DFT results

Y3IrPt2In2Sn [Amm2] was studied in r2SCAN meta-GGA, where its real part of the dielectric function at 633 nm equals 8.8 and its imaginary permittivity ε″ at 633 nm equals 16.

Holes in BaAgScSe2S [Cmcm] was studied in r²SCAN + SOC, where its highest power factor normalised by the relaxation time at 600 K equals 14 ×10¹⁰ W/(m K² s) and its highest power factor normalised by the relaxation time at 900 K equals 27 ×10¹⁰ W/(m K² s).

Within r2SCAN meta-GGA, orthorhombic CaCu4Si2 [#65] is found to have an interband imaginary permittivity ε″ at 0.5 eV of 29, an interband imaginary permittivity ε″ at 0.75 eV of 23, an interband imaginary permittivity ε″ at 1 eV of 16, an interband imaginary permittivity ε″ at 1.25 eV of 13, an interband imaginary permittivity ε″ at 1.5 eV of 12 and an interband imaginary permittivity ε″ at 2 eV of 8.6.

Within HSE06 hybrid DFT, the (Li_Mg–F_O) defect complex in rock-salt magnesium oxide is found to have a binding energy of the complex (F_O^• + Li_Mg′ → (F_O–Li_Mg)^×, positive = bound) of 0.77 eV.

monoclinic FeO6PuTl [#15] was studied in r²SCAN+U, where its maximum spin moment within an atomic sphere equals 3.92 μB.

Within HSEsol, cubic BGe7Sc16Se32 [#215] is found to have a ρ_calc of 4.60 g cm⁻³ and a formation energy with respect to competing phases of 132 meV atom⁻¹.

Within r²SCAN+rVV10, the (0001) facet of trigonal Ho2I2Sn [#164] (remark: 4f levels left out) is found to have a surface IP of 4.19 eV.

Within r²SCAN+U, monoclinic CuO5Ti2 [#15] is found to have an avg. Bader charge (Cu) of 1.27 e, an avg. Bader charge (Ti) of 2.37 e and an avg. Bader charge (O) of -1.20 e.

Within PET-OMAD-S (machine-learned potential), trigonal Al2IrPt2 [#164] (remark: without LO-TO splitting) is found to have a highest phonon wavenumber at q = 0 (without LO–TO splitting) of 366 cm⁻¹.

Within r2SCAN meta-GGA, PrIr4B4 [P42/n] is found to have a L* of 75, an a* (CIELAB colour) of 0.00, a CIELAB b* of 3 and a chroma C* of 3.

Within DFT (PBEsol), Ge4SSe2Te [P4/mmm] is found to have an elastic tensor component C44 of 13.04 GPa and a ν_VRH of 0.272.

orthorhombic Co6Cu2Hf7Sb8 [#44] was studied in r2SCAN meta-GGA, where its ρ_calc equals 10.23 g cm⁻³, its formation energy with respect to competing phases equals 43 meV atom⁻¹ and its atomization energy per atom equals 4.97 eV per atom.